DFT results

Calculations on tetragonal Ti₄Co (100) (space group I4/m) (t_film = 3.5 Å) with PBEsol+DMFT yield a Sommerfeld coefficient γ of 21.060 mJ/(mol K²).
Calculations on tetragonal BaZnSn₃ (space group I4mm) with r2SCAN meta-GGA yield a convex hull distance ΔE_hull of 43 meV atom⁻¹, an atomization energy per atom of 3.06 eV per atom, a DOS at the Fermi level of 0.35 per eV per atom, a bare Sommerfeld coefficient of 4.10 mJ/(mol K²), a volumetric mass density of 6.47 g/cm3 and a ΔEf with SOC of -0.400 eV per atom.
Calculations on rhombohedral PdAu₂AgIn₂ (space group R3m) with PBEsol+DMFT yield a Sommerfeld coefficient γ of 4.926 mJ/(mol K²).
Calculations on fluorite-type PtIn₂ with r2SCAN meta-GGA yield a convex hull distance ΔE_hull of 0.0 meV atom⁻¹, an atomization energy per atom of 4.10 eV per atom, a DOS at the Fermi level of 0.37 per eV per atom, a bare Sommerfeld coefficient of 2.58 mJ/(mol K²), a volumetric mass density of 10.74 g/cm3 and a ΔEf with SOC of -0.589 eV per atom. As measured, it has a density of 10.94 g/cm³ (damiaoite).
With r2SCAN meta-GGA, we obtain for orthorhombic Pd₂PtSe₄ (space group Imma) a convex hull distance ΔE_hull of 56 meV atom⁻¹, an atomization energy per atom of 3.79 eV per atom, a DOS at the Fermi level of 0.35 per eV per atom, a bare Sommerfeld coefficient of 5.74 mJ/(mol K²), a volumetric mass density of 8.18 g/cm3 and a ΔEf with SOC of -0.358 eV per atom.
With r2SCAN meta-GGA, we obtain for trigonal La₂Ni₆Al (space group P3̄m1) a convex hull distance ΔE_hull of 104 meV atom⁻¹, an atomization energy per atom of 4.64 eV per atom, a DOS at the Fermi level of 0.33 per eV per atom, a bare Sommerfeld coefficient of 6.93 mJ/(mol K²) and a volumetric mass density of 7.75 g/cm3.
With r2SCAN meta-GGA, we obtain for hexagonal NbNi₆Al (space group P6̄m2) a convex hull distance ΔE_hull of 52 meV atom⁻¹, an atomization energy per atom of 5.06 eV per atom, a DOS at the Fermi level of 0.31 per eV per atom, a bare Sommerfeld coefficient of 5.76 mJ/(mol K²) and a volumetric mass density of 8.52 g/cm3.
With r2SCAN meta-GGA, we obtain for Pt7SnSi2 (space group I4/mmm) a convex hull distance ΔE_hull of 5 meV atom⁻¹, an atomization energy per atom of 5.86 eV per atom, a DOS at the Fermi level of 0.33 per eV per atom, a bare Sommerfeld coefficient of 7.7 mJ/(mol K²), a volumetric mass density of 16.21 g/cm3 and a ΔEf with SOC of -0.582 eV per atom.
With r2SCAN meta-GGA, we obtain for tetragonal BaPt₄Au₈ (space group I4/mmm) a convex hull distance ΔE_hull of 21 meV atom⁻¹, an atomization energy per atom of 4.25 eV per atom, a DOS at the Fermi level of 0.46 per eV per atom, a bare Sommerfeld coefficient of 14.0 mJ/(mol K²), a volumetric mass density of 16.91 g/cm3 and a ΔEf with SOC of -0.230 eV per atom.
With PBEsol+DMFT, we obtain for rhombohedral CoNi₂Ag (space group R3̄m) a Sommerfeld coefficient γ of 73.72 mJ/(mol K²).
With r²SCAN+rVV10, we obtain for monoclinic ordered La₃GeTe₀.₅Se₁.₅ (space group C2/m) a convex hull distance ΔE_hull of 28 meV atom⁻¹, an atomization energy per atom of 5.51 eV per atom, a DOS at the Fermi level of 0.35 per eV per atom, a bare Sommerfeld coefficient of 4.98 mJ/(mol K²), a volumetric mass density of 6.17 g/cm3 and a ΔEf with SOC of -1.832 eV per atom.
Calculations on trigonal ZrV₅O₃ (space group P31m) with PBEsol+DMFT yield a Sommerfeld coefficient γ of 28.422 mJ/(mol K²).
Calculations on Ti2Ta2Zn (space group Fmmm) with PBEsol+DMFT yield a Sommerfeld coefficient γ of 17.460 mJ/(mol K²).
With PBEsol+DMFT, we obtain for monoclinic MoO₂I₂ (space group C2/c) (pressure: 4 GPa) a Sommerfeld coefficient γ of 1.850 mJ/(mol K²).
With PET-MAD, harmonic, at constant volume, on a structure that the potential relaxed and DFT didn't, we obtain for orthorhombic BiGa₃O₆ (space group Cmc2₁) a harmonic phonon heat capacity at 298 K calculated with a machine-learned potential of 191 J/(mol K).
Calculations on tetragonal Ti₅NbSb₂ (space group P4̄m2) with r2SCAN meta-GGA yield a convex hull distance ΔE_hull of 0.0 meV atom⁻¹, an atomization energy per atom of 4.80 eV per atom, a DOS at the Fermi level of 0.63 per eV per atom, a bare Sommerfeld coefficient of 11.84 mJ/(mol K²), a volumetric mass density of 6.66 g/cm3 and a ΔEf with SOC of -0.428 eV per atom.